Simulation summary

formula & space group & system & method & result \\
\hline
C8H15N5O8 & P-1 & - & r2SCAN+rVV10 shifted to the HSE06 gap & n(589 nm) at 31° from the b axis 1.48; RI at 589 nm (vibration direction 41° from a) 1.71; n(589 nm) at 26° from c 1.76 \\
orthorhombic Cu2ZnGeTe2S2(111) & #42 & half a plane of Zn termination above S and, on the other side, half a plane of Zn termination above Te & r2SCAN meta-GGA & average surface energy 0.35 J/m^2; average of the principal surface stresses (mean of both faces, tension positive) 0.2 N/m \\
monoclinic GaAlTe5 & #8 & - & r2SCAN+rVV10 & cell volume per atom 32 Å3/atom \\
orthorhombic TiPdSi2 & #31 & - & r2SCAN meta-GGA & cell volume per atom 14 Å3/atom \\